vdW-DF-cx run on La₄AgAl (space group #123), (110) slab, film thickness 8.2 Å finished: DOS within ~0.2 eV of EF = 1.293 states/eV per atom
r2SCAN run on CaPd₃Se₄ (space group #223), (110) slab finished: surface energy σ = 0.58 J/m²
HSE06 run on SrSiO₃ (space group #33) finished: calculated Eg (direct) = 6.06 eV, calculated E_gap with SO coupling = 6.06 eV
r2SCAN on a learned potential's paths run on BeP2 (space group C2/c), Be migration by the interstitial mechanism, charge: 2, path: the easiest that leads in all three directions finished: 3D migration barrier = 0.59 eV